Calculated properties

PET-OMAD-S (machine-learned potential) predicts that fcc Ir has a cell volume of 56.14 Å³, a number of atoms in the cell of 4 and a volume per atom of 14.04 Å³. DFT (PBE) predicts that AlLi8 in R-3, #148 has a cell volume (hexagonal axes) of 493.6 Å³ and a number of formula units Z of 3.